DFT results

According to PET-OMAD-S+D3(BJ) (machine-learned potential), Hg2ZnTe3 (Imm2) has a unit cell volume (12 atoms) of 372.3 Å³.

According to EAM (force field), Fe (Fm-3m) has a cell volume (4 atoms) of 48.96 Å³.

According to r2SCAN meta-GGA, Rh7Sn3H2 (Cmmm) has a unit cell volume of 317.5 Å³, a number of formula units Z of 2 and a volume per atom of 13.23 Å³.

At the r2SCAN meta-GGA level, Ca3NiCu2 (Pnma) shows a volume of the conventional unit cell (Z = 4) of 558.7 Å³ and a volume per atom of 23.28 Å³.

According to DFT-LDA, PbGe (F-43m) has a unit-cell volume of 243.1 Å³ and a number of atoms in the cell of 8.

At the r2SCAN meta-GGA level, ordered Ge0.25Si0.75 (P2/m) shows a unit cell volume (8 atoms) of 165.9 Å³.

According to HSE06 hybrid DFT, Y3RuNi2 (P4/mmm) has a conventional cell volume (Z = 1) of 115.6 Å³.

At the SevenNet-l3i5 (machine-learned potential) level, Na4Br2IClF4 (Amm2) shows a unit cell volume of 504.4 Å³, a number of formula units Z of 2 and a volume per atom of 21.02 Å³.

According to SevenNet-0+D3(BJ) (machine-learned potential), Sr2OBr2 (Cmmm) has a cell volume V of 263.9 Å³, a number of formula units Z of 2 and a volume per atom of 26.39 Å³.

At the GGA-PBE level, KFe2S3 (Cmcm) shows a conventional cell volume of 544.3 Å³ and a number of formula units Z of 4.

According to vdW-DF3-opt1, In2AlAs3 (Cm) has a unit-cell volume of 266.7 Å³ and a number of formula units Z of 2.

According to rVV10, Be4TeS3 (Pm) has a volume of the unit cell of 145.2 Å³ and a number of formula units Z of 1.

According to r2SCAN+rVV10, LiH5C3O4 (P2_1/c) has a volume of the unit cell of 434.2 Å³ and a number of formula units Z of 4.

According to GGA-PBEsol, PtNi3Al4 (Pm) has a conventional cell volume of 101.1 Å³, a number of atoms in the cell of 8 and a volume per atom of 12.64 Å³.

At the r2SCAN meta-GGA level, V3AuN (Pm-3m) shows a volume of the conventional unit cell of 63.70 Å³ and a number of formula units Z of 1.

At the rSCAN level, dhcp Al shows a unit cell volume of 64.29 Å³ and a number of atoms in the cell of 4.

At the EAM (force field) level, Co3Cu7 (C2/m) shows a unit cell volume (20 atoms) of 232.1 Å³.

According to r2SCAN meta-GGA, ordered Ti0.75Hf0.25O2 (Pm) has a volume of the conventional unit cell (12 atoms) of 210.6 Å³ and a volume per atom of 17.55 Å³.

At the PET-OMat-S (machine-learned potential) level, La2NiCuSb4 (P-4m2) shows a unit cell volume (8 atoms) of 197.7 Å³.

At the r2SCAN meta-GGA level, RbPm2F7 (Cmmm) shows a unit-cell volume (20 atoms) of 380.0 Å³.

At the r2SCAN+rVV10 level, BaHgGa2Br8 (R-3) shows a unit cell volume (hexagonal axes) of 1237 Å³ and a number of atoms in the cell of 36.

According to HSE06 hybrid DFT, BaAgAu2Zn (I-4m2) has a cell volume V (10 atoms) of 241.6 Å³.

At the r2SCAN+rVV10 level, In2(C2O4)(SeO3)2·4H2O (P-1) shows a unit cell volume (28 atoms) of 294.6 Å³.

At the CHGNet 0.3.0 (machine-learned potential) level, CuPt-type In0.5Ga0.5P shows a unit cell volume (hexagonal axes, 12 atoms) of 277.2 Å³.